Calculated properties

With r²SCAN+U, we obtain for Sr3Cu3(PO4)4 (C2/c, no. 15) a mean Bader basin volume (Sr) of 17.2 Å³, a mean Bader basin volume (Cu) of 10.3 Å³, a mean Bader basin volume (P) of 2.8 Å³ and a mean Bader basin volume (O) of 15.5 Å³. With DFT (r2SCAN), we obtain for RbTe2O6 (Fd-3m, no. 227) a mean Bader basin volume (Rb) of 29.3 Å³, a mean Bader basin volume (Te) of 9.5 Å³ and a mean Bader basin volume (O) of 15.3 Å³. Calculations on aluminum tantalate (I41md, no. 109) with DFT (r2SCAN) yield a mean Bader basin volume (Al) of 3.3 Å³, a mean Bader basin volume (Ta) of 8.8 Å³ and a mean Bader basin volume (O) of 12.4 Å³. With DFT (r2SCAN), we obtain for Pr2Mn2O3Se2 (I4/mmm, no. 139) a mean Bader basin volume (Pr) of 18.5 Å³, a mean Bader basin volume (Mn) of 11.0 Å³, a mean Bader basin volume (O) of 13.4 Å³ and a mean Bader basin volume (Se) of 30.2 Å³. With DFT (r2SCAN), we obtain for LaSc2Zn3 (P4/mmm, no. 123) a mean Bader basin volume (La) of 24.8 Å³, a mean Bader basin volume (Sc) of 12.6 Å³ and a mean Bader basin volume (Zn) of 25.0 Å³. With DFT (r2SCAN), we obtain for Ba3In9Bi2 (Immm) a mean Bader basin volume (Ba) of 29.7 Å³, a mean Bader basin volume (In) of 30.7 Å³ and a mean Bader basin volume (Bi) of 38.2 Å³. Calculations on VCuZnAl (P4mm, no. 99) with DFT (r2SCAN) yield a mean Bader basin volume (V) of 13.0 Å³, a mean Bader basin volume (Cu) of 14.9 Å³, a mean Bader basin volume (Zn) of 14.1 Å³ and a mean Bader basin volume (Al) of 11.7 Å³. Calculations on SrRuSi (P4/nmm, no. 129) with DFT (r2SCAN) yield a mean Bader basin volume (Sr) of 25.8 Å³, a mean Bader basin volume (Ru) of 20.9 Å³ and a mean Bader basin volume (Si) of 29.9 Å³. With DFT (r2SCAN), we obtain for ordered Zr0.5Ti1.5Se3 (R-3, no. 148) a mean Bader basin volume (Zr) of 14.0 Å³, a mean Bader basin volume (Ti) of 10.4 Å³ and a mean Bader basin volume (Se) of 28.9 Å³. Calculations on Eu2TiSbO7 (Ima2, no. 46) with DFT (r2SCAN) yield a mean Bader basin volume (Eu) of 15.9 Å³, a mean Bader basin volume (Ti) of 7.0 Å³, a mean Bader basin volume (Sb) of 9.0 Å³ and a mean Bader basin volume (O) of 13.4 Å³. With r²SCAN+rVV10, we obtain for CeTe2Br2 (C2/m, no. 12) a mean Bader basin volume (Ce) of 20.1 Å³, a mean Bader basin volume (Te) of 40.4 Å³ and a mean Bader basin volume (Br) of 36.5 Å³. With DFT (r2SCAN), we obtain for Ba6MgAg2 (Immm, no. 71) a mean Bader basin volume (Ba) of 42.3 Å³, a mean Bader basin volume (Mg) of 64.6 Å³ and a mean Bader basin volume (Ag) of 44.9 Å³. With DFT (r2SCAN), we obtain for CuInTiS3 (Cmcm) a mean Bader basin volume (Cu) of 11.6 Å³, a mean Bader basin volume (In) of 23.9 Å³, a mean Bader basin volume (Ti) of 9.2 Å³ and a mean Bader basin volume (S) of 23.6 Å³. With DFT (r2SCAN), we obtain for Hf3Ti2Cu3 (Immm, no. 71) a mean Bader basin volume (Hf) of 17.1 Å³, a mean Bader basin volume (Ti) of 14.0 Å³ and a mean Bader basin volume (Cu) of 18.5 Å³. Calculations on LaPdGa2Al (I-4m2, no. 119) with DFT (r2SCAN) yield a mean Bader basin volume (La) of 22.4 Å³, a mean Bader basin volume (Pd) of 22.3 Å³, a mean Bader basin volume (Ga) of 21.3 Å³ and a mean Bader basin volume (Al) of 11.3 Å³. Calculations on Na2PH (Cmcm, no. 63) with DFT (r2SCAN) yield a mean Bader basin volume (Na) of 10.6 Å³, a mean Bader basin volume (P) of 47.4 Å³ and a mean Bader basin volume (H) of 11.6 Å³.